Formula  Space group  Method  Unit cell volume (hexagonal axes) [Å³]  Number of atoms in the cell
AgNiF3  R-3c  r2SCAN  361.2  30